Task: estimate the r2SCAN + spin-orbit coupling result for AsSeS (P21) (remark: The undoped crystal's own electrons and holes change the coefficient by 10 μV/K or more up to 10¹⁸ per cm³ at 900 K, and the second set's often at heavier doping and lower temperature too. Those values hang on the gap, and on giving electrons and holes the same relaxation time. r2SCAN usually makes a gap too narrow. HSE06 gives these bands a gap of 1.90 eV).
Answer: intrinsic conductivity per unit relaxation time (σ/τ) along the best-conducting principal axis at T = 900 K 0.0047 ×10¹⁸ per Ω m s, undoped σ/τ along the second-best conducting axis at 900 K 0.0020 ×10¹⁸ per Ω m s and lowest principal conductivity over scattering time at 900 K without doping 0.0015 ×10¹⁸ per Ω m s

Q: What does r2SCAN+rVV10 give for C12H12Ho2N2O16 (P-1, triclinic)?
A: The bulk modulus B is 36 GPa.

Q: What does r2SCAN+rVV10 with HSE06 band edges give for magnesium-site lithium in ordered Mg0.5Cd0.5Te (P-4m2, tetragonal) (defect formation energy minimized over growth conditions) (remark: further charges may be stable)?
A: The energy of defect formation with the Fermi level at the gap centre is 0.22 eV.

Task: estimate the r2SCAN+U result for LaScNpO6 (P-31c, trigonal).
Answer: Np–O nearest-neighbor distance 2.06 Å, Sc–O nearest-neighbor distance 2.11 Å and La–O nearest-neighbor distance 2.46 Å